[r2SCAN] Mn₃FeIr₆ (space group I4/mmm) (remark: the magnetic order is undecided): net magnetic moment = 0.31 μB per atom
[r2SCAN] Pt₂AlSbO₈ (space group Imm2): net magnetic moment = 0.00 μB per atom
[PBEsol] LiBaIrH₆ (space group P3m1): net magnetic moment = 0.00 μB per atom
[PBE] MnRu₄Si₃ (space group Im3̄m): net magnetic moment = 0.38 μB per atom